With r2SCAN+U shifted to the HSE06 gap, we obtain for hexagonal UCs₃F₈ (space group P6₃mc) an onset of direct absorption at 1 per μm of 3.83 eV, a calculated onset above band gap of 0.02 eV, an onset of direct absorption at 10 per μm of 6.21 eV, a direct absorption at 589 nm of 0.00 per μm and an efficiency of an ideal solar cell 0.5 μm thick by direct absorption of 0.1 %.
With r2SCAN shifted to the HSE06 gap, we obtain for Ti<sub>4</sub>Sr<sub>2</sub>O<sub>9</sub>F<sub>2</sub> (space group C2/m, #12) an onset of direct absorption at 1 per μm of 4.47 eV, a calculated onset above band gap of 0.23 eV, an onset of direct absorption at 10 per μm of 4.99 eV, a direct absorption at 589 nm of 0.00 per μm and an efficiency of an ideal solar cell 0.5 μm thick by direct absorption of 0.0 %.
With r2SCAN+rVV10 shifted to the HSE06 gap, we obtain for rubidium calcium yttrium chloride (RbCaYCl<sub>6</sub>) (space group P-31c, #163) an onset of direct absorption at 1 per μm of 6.89 eV, a calculated onset above band gap of 0.03 eV, an onset of direct absorption at 10 per μm of 6.99 eV, a direct absorption at 589 nm of 0.00 per μm and an efficiency of an ideal solar cell 0.5 μm thick by direct absorption of 0.0 %.
Calculations on Li<sub>2</sub>Cd<sub>3</sub>Se<sub>4</sub>O<sub>12</sub> (space group P-1, #2) with r2SCAN shifted to the HSE06 gap yield an onset of direct absorption at 1 per μm of 5.25 eV, a calculated onset above band gap of 0.21 eV, an onset of direct absorption at 10 per μm of 5.73 eV, a direct absorption at 589 nm of 0.00 per μm and an efficiency of an ideal solar cell 0.5 μm thick by direct absorption of 0.0 %.
With r2SCAN shifted to the HSE06 gap, we obtain for RbTiNbO5 (space group Pnma) an onset of direct absorption at 1 per μm of 4.64 eV, a calculated onset above band gap of 0.22 eV, an onset of direct absorption at 10 per μm of 5.00 eV, a direct absorption at 589 nm of 0.00 per μm and an efficiency of an ideal solar cell 0.5 μm thick by direct absorption of 0.0 %.
With r2SCAN shifted to the HSE06 gap, we obtain for SnB<sub>2</sub>O<sub>3</sub>F<sub>2</sub> (space group P31m, #157) an onset of direct absorption at 1 per μm of 5.96 eV, a calculated onset above band gap of 0.20 eV, an onset of direct absorption at 10 per μm of 6.01 eV, a direct absorption at 589 nm of 0.00 per μm and an efficiency of an ideal solar cell 0.5 μm thick by direct absorption of 0.0 %.
With r2SCAN shifted to the HSE06 gap, we obtain for cesium copper oxide (CsCu<sub>3</sub>O<sub>2</sub>) (space group P-3m1, #164) an onset of direct absorption at 1 per μm of 2.94 eV, a calculated onset above band gap of 0.15 eV, an onset of direct absorption at 10 per μm of 3.44 eV, a direct absorption at 589 nm of 0.00 per μm and an efficiency of an ideal solar cell 0.5 μm thick by direct absorption of 4.9 %.
Calculations on C<sub>11</sub>H<sub>11</sub>F<sub>3</sub>N<sub>2</sub>O<sub>4</sub>S (space group P-1, #2) with r2SCAN+rVV10 shifted to the HSE06 gap yield an onset of direct absorption at 1 per μm of 3.85 eV, a calculated onset above band gap of 0.01 eV, an onset of direct absorption at 10 per μm of 3.89 eV, a direct absorption at 589 nm of 0.00 per μm and an efficiency of an ideal solar cell 0.5 μm thick by direct absorption of 0.2 %.
With r2SCAN+U+rVV10 shifted to the HSE06 gap, we obtain for sodium thallium cobalt bromide (Na<sub>3</sub>Tl<sub>3</sub>CoBr<sub>8</sub>) (space group R-3m, #166) an onset of direct absorption at 1 per μm of 3.47 eV, a calculated onset above band gap of 0.30 eV, an onset of direct absorption at 10 per μm of 4.89 eV, a direct absorption at 589 nm of 0.00 per μm and an efficiency of an ideal solar cell 0.5 μm thick by direct absorption of 1.5 %.
With r2SCAN+U shifted to the HSE06 gap, we obtain for yttrium nickel protactinium oxide (YNi<sub>2</sub>PaO<sub>6</sub>) (space group P2<sub>1</sub>/c, #14) an onset of direct absorption at 1 per μm of 4.32 eV, a calculated onset above band gap of 0.10 eV, an onset of direct absorption at 10 per μm of 4.50 eV, a direct absorption at 589 nm of 0.00 per μm and an efficiency of an ideal solar cell 0.5 μm thick by direct absorption of 0.0 %.
Calculations on Rb2GaF5 (space group P4/mmm) with r2SCAN shifted to the HSE06 gap yield an onset of direct absorption at 1 per μm of 8.36 eV, a calculated onset above band gap of 0.41 eV, an onset of direct absorption at 10 per μm of 9.15 eV, a direct absorption at 589 nm of 0.00 per μm and an efficiency of an ideal solar cell 0.5 μm thick by direct absorption of 0.0 %.
With r2SCAN shifted to the HSE06 gap, we obtain for Er-211 (BaEr₂CuO₅) (remark: 4f levels left out) an onset of direct absorption at 1 per μm of 3.77 eV, a calculated onset above band gap of 0.02 eV, an onset of direct absorption at 10 per μm of 3.82 eV, a direct absorption at 589 nm of 0.00 per μm and an efficiency of an ideal solar cell 0.5 μm thick by direct absorption of 0.3 %.
With r2SCAN shifted to the HSE06 gap, we obtain for Li<sub>4</sub>PN<sub>3</sub> (space group Cc, #9) an onset of direct absorption at 1 per μm of 4.21 eV, a calculated onset above band gap of 0.73 eV, an onset of direct absorption at 10 per μm of 5.07 eV, a direct absorption at 589 nm of 0.00 per μm and an efficiency of an ideal solar cell 0.5 μm thick by direct absorption of 0.0 %.
Calculations on C<sub>2</sub>H<sub>5</sub>ClN<sub>4</sub> (space group P2<sub>1</sub>/c, #14) with r2SCAN+rVV10 shifted to the HSE06 gap yield an onset of direct absorption at 1 per μm of 5.77 eV, a calculated onset above band gap of 0.01 eV, an onset of direct absorption at 10 per μm of 5.99 eV, a direct absorption at 589 nm of 0.00 per μm and an efficiency of an ideal solar cell 0.5 μm thick by direct absorption of 0.0 %.
Calculations on calcite-type InBO<sub>3</sub> with r2SCAN shifted to the HSE06 gap yield an onset of direct absorption at 1 per μm of 5.22 eV, a calculated onset above band gap of 0.52 eV, an onset of direct absorption at 10 per μm of 6.95 eV, a direct absorption at 589 nm of 0.00 per μm and an efficiency of an ideal solar cell 0.5 μm thick by direct absorption of 0.0 %.
With r2SCAN shifted to the HSE06 gap, we obtain for MgH<sub>4</sub>C<sub>4</sub>O<sub>6</sub> (space group C2/c, #15) an onset of direct absorption at 1 per μm of 6.07 eV, a calculated onset above band gap of 0.03 eV, an onset of direct absorption at 10 per μm of 6.38 eV, a direct absorption at 589 nm of 0.00 per μm and an efficiency of an ideal solar cell 0.5 μm thick by direct absorption of 0.0 %.